formula & symmetry & method & wavenumber ν̃ of the most intense IR line [cm⁻¹] & IR intensity of the most intense mode [km/mol] & sum of infrared (IR) band intensities [km/mol] & frequency of the highest polar LO mode [cm⁻¹] \\
\hline
rhombohedral Ba2BrCuO2 & R-3m & r²SCAN+rVV10 and r²SCAN & 302 & 944 & 1861 & 688 \\
tetragonal CuNdOTe & P4/nmm & DFT (r2SCAN) & 333 & 1454 & 2684 & 523 \\
marinite CoLi2O8S2 & - & r²SCAN+U and HSE06 & 1085 & 1899 & 7998 & 1249 \\
monoclinic Li5O5Ta & C2/m & DFT (r2SCAN) & 346 & 1695 & 8902 & 828 \\